DFT results

We ran DFT (LDA) on Sr2InO3H (space group I4mm) and found that its cell volume per atom is 15.1 A^3/atom.
When a N vacancy defect (VN) in cubic LiSr2CN2Br3 (space group No. 227) is calculated with DD-RSH-CAM, the charge-state transition level (+/0) referenced to the VBM is 5.33 eV, the donor ionization energy (+/0) is 1.38 eV, the acceptor ionization energy (0/-) is 5.66 eV, the charge-state transition level (0/-) under the CBM is 1.05 eV, the charge-state transition level (-/2-) referenced to the VBM is 6.13 eV and the charge-state transition level (-/2-) under the CBM is 0.58 eV.
We ran DFT-r2SCAN on monoclinic ZnCuRh2 (space group No. 8) and found that its ratio of absorption cross-section to particle volume for a small sphere suspended in water at wavelengths of 400 to 700 nm is 13 μm²/μm³ and its ratio of absorption cross-section to particle volume for a small sphere suspended in water at wavelengths of 700 to 1350 nm is 4.2 μm²/μm³.
We ran DFT-r2SCAN on Sc5CoBi2 (space group Pbam) and found that its abs(C_Q) for Bi is 113 MHz and its highest Bi NQR frequency is 18.5 MHz.
When rhombohedral sodium tantalum oxide (NaTaO3) (space group No. 148) is calculated with DFT-HSE06, the calculated bandgap energy is 6.31 eV. Measurements on NaTaO3 (perovskite) find a band gap of 4.0 eV (approximate value).
We ran DFT-r2SCAN on monoclinic HfIn3F7 (space group No. 8) and found that its electron band mass is 0.92 m_0.
We ran HSE12s on GeSi8C (space group R3m) (+0.5% biaxial strain in the (10-10) plane) and found that its strain energy is 0.645 meV per atom and its ⟨σ_∥⟩ (tension positive) is 1.145 GPa.
We ran DFT-HSE06 on trigonal Ba2SeH2 (space group No. 164) and found that its bulk modulus B is 32 GPa.
When monoclinic CuPd6Ba2Sb (space group No. 12) is calculated with DFT-r2SCAN, the ρλ product along the least favorable axis is 45.9 ×10⁻¹⁶ Ω m².
We ran rVV10 on trigonal Si2SeS3 (space group No. 164) and found that its stiffness matrix element C33 is 36.83 GPa, its stiffness matrix element C44 is 9.26 GPa, its largest normal-mode wavenumber at the simulation cell's Brillouin-zone center is 515.8 1/cm, its mixing energy relative to SiS2 and SiSe2 in the P-3m1 structure is 12.39 meV per atom and its polycrystalline Poisson's ratio ν (Hill average) is 0.239.
We ran DD-RSH-CAM on a F vacancy defect (VF) in monoclinic SbO2F (space group No. 9) (remark: further charges may be stable) and found that its charge-state transition level (+/0) referenced to the VBM is 4.23 eV, its acceptor ionization energy (0/-) is 4.70 eV and its charge-state transition level (0/-) under the CBM is 0.24 eV.
We ran DFT-r2SCAN on Chevrel-phase Mo6TlSe8 and found that its real part of the dielectric function at 633 nm is 16 and its imaginary part of the dielectric function at 633 nm is 5.5.
We ran r2SCAN+rVV10 on a Bi2Te3(0001)/WO3(001) stack and found that its separation work is 0.23 J/m², its shortest interatomic distance across the interface is 3.06 angstrom and its interface dipole is -1.38 eV.
We ran r2SCAN with spin–orbit coupling on CB electrons in orthorhombic Be2BaSi2O7 (space group No. 31) and found that its peak τ-scaled power factor σS²/τ at 300 K is 2.8 ×10¹⁰ W/(m K² s), its peak τ-scaled power factor σS²/τ at 600 K is 7.7 ×10¹⁰ W/(m K² s) and its peak τ-scaled power factor σS²/τ at 900 K is 14 ×10¹⁰ W/(m K² s).
When orthorhombic CePN3 (space group No. 63) is calculated with DFT-r2SCAN, the N 2p orbital occupancy per atom is 4.1 and the centre of gravity of the occupied N 2p states with respect to the top of the valence band is -2.50 eV.
When FeGa4Al (space group I4/mcm) (+3% uniaxial strain along [110]) is calculated with DFT-r2SCAN, the DOS near E_F (about ±0.4 eV) is 0.397 states/eV per atom, the spin polarization near the Fermi level is -33.61 % and the largest local magnetic moment (spin contribution) is 1.603 Bohr magnetons.